According to HSE06 hybrid DFT, AgHg<sub>2</sub>InSe<sub>4</sub> (space group I-42m, No. 121) has a theoretical smallest direct gap of 0.350 eV and a hole mass (harmonic mean over directions) of 0.108 m_e.
At the HSE06 hybrid DFT level, InTiPSe5 (space group C2/m) shows a theoretical least direct gap of 0.90 eV and a theoretical band gap with spin-orbit coupling of 0.73 eV.
According to r2SCAN meta-GGA, Ta<sub>5</sub>Mo<sub>3</sub> (space group P2/m, No. 10) has a plasma frequency of 5.73 eV, a rms Fermi velocity of 5.23 ×10⁵ m/s, a resistivity times mean free path of 8.69 ×10⁻¹⁶ Ω m², a lowest plasma frequency of 5.18 eV, a highest plasma frequency of 6.04 eV and a resistivity times mean free path along best axis of 8.04 ×10⁻¹⁶ Ω m².
According to r²SCAN + spin-orbit coupling, holes in Rb2Pd(NO2)2Cl2 (space group Cmce) has a highest power factor over relaxation time (300 K) of 14 ×10¹⁰ W/(m K² s), a highest power factor over relaxation time (600 K) of 27 ×10¹⁰ W/(m K² s) and a highest power factor over relaxation time (900 K) of 34 ×10¹⁰ W/(m K² s).
At the r2SCAN meta-GGA level, Pd<sub>9</sub>AgSb<sub>2</sub> (space group P4/mmm, No. 123) shows a nearest neighbours (Pd–Sb) of 2.74 Å, a nearest neighbours (Pd–Pd) of 2.80 Å and a nearest neighbours (Pd–Ag) of 2.82 Å.
At the r²SCAN+rVV10 with HSE06 band edges level, an aluminum-on-silicon substitution (Al<sub>Si</sub>) in SiSeS (space group P2<sub>1</sub>/c, No. 14) shows a transition level above valence band (0/-1) of 1.08 eV and a transition level below conduction band (0/-1) of 2.61 eV.
According to r2SCAN meta-GGA, MoMnCo<sub>2</sub> (space group Fm-3m, No. 225) has a plasma frequency of 3.40 eV, a rms Fermi velocity of 4.34 ×10⁵ m/s, a resistivity times mean free path of 18.8 ×10⁻¹⁶ Ω m² and a spin polarisation of current of 12 %.
According to r2SCAN meta-GGA, Ba<sub>3</sub>RuO<sub>6</sub> (space group C2/m, No. 12) has a log moment slope with log volume of 0.18 and a hydrostatic bulk modulus of 93.5 GPa.